Calculated properties

Within r2SCAN+rVV10 with HSE06 band edges, the RuAl2(001) (Fddd)/BaH2(001) (Pnma) interface is found to have a valence-band edge of RuAl2 above that of BaH2 of 2.70 eV and a conduction-band edge of RuAl2 above that of BaH2 of -0.591 eV.